{"formula": "Sr5Ti2N6", "sg": "C2/c", "case": "(11-1) surface", "xc": "r2SCAN+rVV10", "surface ionisation energy [eV]": 2.43}
{"formula": "CrMoP2", "sg": "P-3m1", "case": "1 + 1 superlattice", "xc": "MACE-MPA-0 (machine-learned potential)", "formation enthalpy [eV atom⁻¹]": -0.57}
{"formula": "SrMn2F6", "sg": "Pnma", "xc": "r2SCAN+U", "K0 [GPa]": 77}
{"formula": "Pd4BaSb4", "sg": "I4/m, no. 87", "xc": "r2SCAN", "magnetic moment [Bohr magnetons per atom]": 0.00}